Simulation summary

VMnSb (P4/nmm, #129) / DFT-r2SCAN / unit-cell volume: 109.2 Å³ / number of atoms in the cell: 6
Hf4VN4 (I4/m) / DFT-r2SCAN / cell volume (18 atoms): 221.0 Å³
AgAuS (Fddd, #70) / DFT-r2SCAN / volume of the unit cell: 1012 Å³ / number of atoms in the cell: 48
NaCdSb3O6 (P3, #143) / DFT-r2SCAN / volume of the conventional unit cell (Z = 1): 218.7 Å³
Lu6NiIn2 (P-62m, #189) / DFT-r2SCAN / unit cell volume: 227.7 Å³ / number of atoms in the cell: 9
Ba3Ca2Bi2O2 (P-4m2) / DFT-r2SCAN / cell volume V (Z = 1): 275.6 Å³
Hf4Al3 (P6/mmm, #191) / LAK / cell volume: 136.8 Å³ / number of formula units Z: 1
SiO2 (Ima2) / DFT-HSE06 / volume of the conventional unit cell (24 atoms): 435.3 Å³ / volume per atom: 18.14 Å³